r²SCAN gives Sr₂Pb₃ in P4/mbm a phonon energy at 50% accumulation of the 77 K electrical resistivity of 4.6 meV.